{"compound": "rhombohedral ordered In0.5Ga0.5As0.5P0.5", "space_group": "R3m", "method": "r2SCAN+rVV10", "binding energy of a hydrogen-like donor [meV]": 4.9, "orbital radius of a hydrogen-like donor [Å]": 110.0, "static permittivity that screens a point charge": 13.3}